Within r²SCAN, LaNiGe2Si (I4mm, No. 107) is found to have a magnetic moment of 0.00 μB/formula unit.